{"compound": "K2VF6", "space_group": "C2/m", "method": "r²SCAN+U", "valence band edge splitting ΔEv between spin channels [eV]": 2.74, "opposite-spin CBM relative to the overall CBM [eV]": 0.71}
{"compound": "CsRb2CeF6", "space_group": "P21/c", "method": "r²SCAN+U", "valence band edge splitting ΔEv between spin channels [eV]": 4.57, "opposite-spin CBM relative to the overall CBM [eV]": 0.02}
{"compound": "NaCuUS3", "space_group": "Cmcm", "method": "r²SCAN", "valence band edge splitting ΔEv between spin channels [eV]": 0.80, "opposite-spin CBM relative to the overall CBM [eV]": 0.99}
{"compound": "Tl3Zn2VF9", "space_group": "P-3m1", "method": "r²SCAN+U", "valence band edge splitting ΔEv between spin channels [eV]": 2.70, "opposite-spin CBM relative to the overall CBM [eV]": 0.09}
{"compound": "Fr2PaCl6", "space_group": "P-3m1", "method": "r²SCAN+rVV10", "valence band edge splitting ΔEv between spin channels [eV]": 3.16, "opposite-spin CBM relative to the overall CBM [eV]": 0.40}
{"compound": "Tm6ReO12", "space_group": "R-3", "method": "r²SCAN", "valence band edge splitting ΔEv between spin channels [eV]": 1.82, "opposite-spin CBM relative to the overall CBM [eV]": 0.33}
{"compound": "AgS2O6F2", "space_group": "P21/c", "method": "r²SCAN", "valence band edge splitting ΔEv between spin channels [eV]": 0.29, "opposite-spin CBM relative to the overall CBM [eV]": 4.47}
{"compound": "EuAl4S7", "space_group": "Pmn21", "method": "r²SCAN", "valence band edge splitting ΔEv between spin channels [eV]": 2.33, "opposite-spin CBM relative to the overall CBM [eV]": 0.23}